Computed values

trigonal CsLaO₂ [P3̄m1] | r²SCAN+rVV10 | unit cell volume (Z = 2) 174.0 Å³
tetragonal Al₂NP [P4̄m2] | GGA-PBE | volume of the conventional unit cell (Z = 1) 60.29 Å³ | volume per atom 15.07 Å³
zinc-blende GeSi | WC | unit cell volume 171.5 Å³ | number of formula units Z 4 | volume per atom 21.44 Å³
tetragonal ferric arsenate [I4̄] | r²SCAN+U | cell volume V 213.7 Å³ | number of atoms in the cell 12 | volume per atom 17.81 Å³